Cs₂PbClBr₅ (I4mm, #107) / HSE06 / calculated band gap 1.62 eV
SrMgSb2 (I4/mmm) / r2SCAN+rVV10 / colour CIELAB (L*) 55 / colour CIELAB (a*) 3 / colour CIELAB (b*) -16 / colour CIELAB (C*) 16
SrTiO₃/AgTaO₃ on a (001) LaGaO₃ substrate / a dielectric-dependent hybrid + SOC / hole barrier from the first layer into the second -0.302 eV / calculated first layer's gap 3.46 eV / calculated second layer's gap 3.27 eV
Ra₂CaRuO₆ (Fm-3m, #225) / r2SCAN / unscreened plasma energy of free electrons 0.76 eV / lowest plasmon 0.71 eV / width of clear window above plasmon 0.33 eV / sunlight absorbed by an opaque piece 76 % / daylight through a 10 nm film 61 % / mean interband ε2 from 800 to 2500 nm 2.3
BeC4O4·4H2O (Cmcm) / r2SCAN+rVV10 / hole mass (along a) 3.4 m_e / hole mass (along c) 15 m_e
HfZrGeO₆ (I4mm, #107) / PBEsol / calculated band gap 0.00 eV
Cs2TiClBr5 (I4mm) / PET-OMat-S (machine-learned potential) / volume 37.1 Å³/atom
PdPt₃Cu₂ (Fddd, #70) / r2SCAN / formation energy -0.12 eV/atom
Y₆PtP₂Se₃ (C2/m, #12) / r2SCAN / field gradient Vzz (P) 0.52 ×10²¹ V/m² / field gradient's asymmetry (P) 0.14
NaRa₂PuO₆ (Fm-3m, #225) / r2SCAN+U / energy above hull 0.0 meV/atom / density 8.35 g/cm³
Tl₂ZnCoF₆ (Fm-3m, #225) / r2SCAN+U / electrons per atom (filled shells, Co 3d) 7.1 / band centre from the valence band top (filled shells, Co 3d) -2.20 eV / electrons per atom (filled shells, F 2p) 5.7 / band centre from the valence band top (filled shells, F 2p) -3.45 eV
Ca2U2O7 (P-1) / r2SCAN+U / electron mass (at 11° from c) 1.5 m_e / electron mass (at 10° from b) 1.9 m_e